With DFT-HSE06, we obtain for RaCd2Sb2 in P-3m1 a cell volume (5 atoms) of 169.9 Å³ and a volume per atom of 33.97 Å³.